First-principles data

r²SCAN predicts that Co2NiPt in I-4m2 has a cell volume of 96.24 Å³, a number of atoms in the cell of 8 and a volume per atom of 12.03 Å³.

LDA predicts that ScTaO4 in Pc has a cell volume of 124.9 Å³, a number of atoms in the cell of 12 and a volume per atom of 10.41 Å³.